Simulation summary

WC-type ruthenium monoboride, +3.6% equibiaxial strain in (11-20)
functional: HLE17
density of states within about 0.2 eV of the Fermi level: 0.340 states/eV per atom
mean Fermi velocity: 5.714 10⁵ m/s

Ti2GaC [#160]
functional: rMS-RPBEl
density of states within about 0.2 eV of the Fermi level: 0.311 states/eV per atom
mean Fermi velocity: 4.563 10⁵ m/s